Calculated properties

When Rh3Co4Ni (Pm) is calculated with DFT (PBEsol), the V/N is 11.8 Å³ per atom.